formula & symmetry & case & theory & remark & result \\
\hline
FeNiCu2 & I-4m2 & - & PBEsol & without LO-TO splitting & highest-frequency Γ mode without LO–TO splitting 279 cm^-1 \\
C$_{13}$H$_{12}$N$_4$O$_3$S & P2$_1$/m & - & r2SCAN+rVV10 & - & mean Bader basin volume V$_{Bader}$ of C 8.1 Å³; mean Bader basin volume V$_{Bader}$ of H 6.4 Å³; mean Bader basin volume V$_{Bader}$ of O 18.6 Å³; mean Bader basin volume V$_{Bader}$ of N 12.1 Å³; mean Bader basin volume V$_{Bader}$ of S 23.4 Å³ \\
LaIn0.875Sc0.125O3 & Pnma & random alloy & HSE06 & - & calculated band gap including spin-orbit coupling 4.65 eV \\
Ba$_6$AgSe$_2$I$_3$ & C2/m & - & r2SCAN+rVV10 & - & net spin moment 0.00 Bohr magnetons per atom \\